{"compound": "SrZrO3", "space_group": "Pnma", "system": "on the r2SCAN structure", "method": "G0W0@HSE06", "calculated band gap [eV]": 6.31}
{"compound": "bcc Na(110) on top of cubic DyH2(110)", "method": "r²SCAN+rVV10", "work of separation [J/m²]": 0.761, "shortest distance across [Å]": 2.29, "contact potential [eV]": 1.10}
{"compound": "rhombohedral NaInS2(10-14) on top of ilmenite-type CaSnO3(10-14)", "method": "r²SCAN+rVV10", "work of separation [J/m²]": 0.95, "shortest distance across [Å]": 2.16, "interface dipole [eV]": -0.05}
{"compound": "orthorhombic CsEuMgSe3", "space_group": "Cmcm", "method": "r²SCAN+rVV10", "electrons per atom (filled shells, Cs 5p)": 6.0, "band centre from the Fermi level (filled shells, Cs 5p) [eV]": -7.87, "electrons per atom (filled shells, Eu 5d)": 1.8, "electrons per atom (filled shells, Eu 4f)": 6.5, "band centre from the Fermi level (filled shells, Eu 4f) [eV]": -0.85, "electrons per atom (filled shells, Se 4p)": 4.9}